DFT results

compound	space group	case	functional	index of refraction n(λ → ∞) at the independent-particle level	independent-particle birefringence Δn in the long-wavelength limit
CaMg2N2	P-3m1	gap: HSE06, wavelength: 405, thickness: 500	r2SCAN with independent particles and HSE06's gap, at long wavelengths	2.20	0.085
BaF7Nb	No. 11	gap: HSE06, wavelength: 589, thickness: 500	r2SCAN+rVV10 with independent particles and HSE06's gap, at long wavelengths	1.60	0.015